Simulation summary

At the r²SCAN level, Ru2TiAl (P4/mmm, tetragonal) shows an absorption of a small sphere in water (400 to 700 nm) of 7.4 μm²/μm³ and an absorption of a small sphere in water (700 to 1350 nm) of 6.9 μm²/μm³.